thortveitite-type Sc₂Ge₂O₇ [C2/m]; r²SCAN; static permittivity ε_s in the screened Coulomb potential of a point charge 16.9